{"formula": "In", "sg": "#139", "case": "+1.5% equibiaxial strain in (001)", "xc": "AM05", "(ρλ)_ab [10⁻¹⁶ Ω m²]": 6.910, "product of resistivity and electron mean free path along the c direction [10⁻¹⁶ Ω m²]": 7.456, "total energy per atom referenced to zero strain [meV atom⁻¹]": 1.512, "average in-plane normal stress (+ tensile, − compressive) [GPa]": 0.317}
{"formula": "H2SeO3", "sg": "#2", "xc": "r2SCAN+D4", "formation energy per atom [eV/atom]": -0.9, "experiment": "H2SeO3 (P212121): formation enthalpy = -125.35 kcal/mol, or -0.90595 eV/atom (298 K)"}
{"formula": "KYTe2", "sg": "#166", "xc": "PBE0@PBE", "computed energy band gap [eV]": 2.6}
{"formula": "PbAg2S2", "sg": "#164", "case": "same cell size and shape as BaAg2S2", "xc": "r²SCAN", "computed energy band gap [eV]": 0.6}
{"formula": "UNpCl8", "sg": "#82", "xc": "r2SCAN+U", "calculated density [g/cc]": 4.87, "energy relative to the most stable decomposition products [meV atom⁻¹]": -1}
{"formula": "CsOsO4", "sg": "I41/a", "xc": "r²SCAN", "calculated density [g/cc]": 4.96, "energy relative to the most stable decomposition products [meV atom⁻¹]": -16, "cohesive energy [eV/atom]": 4.76}
{"formula": "Zn2I3Cl", "sg": "P2221", "xc": "r2SCAN+rVV10", "calculated density [g/cc]": 4.51, "energy relative to the most stable decomposition products [meV atom⁻¹]": 9, "cohesive energy [eV/atom]": 2.36}
{"formula": "BaAl2ThO6", "sg": "#123", "xc": "r²SCAN", "calculated density [g/cc]": 7.70, "cohesive energy [eV/atom]": 6.72}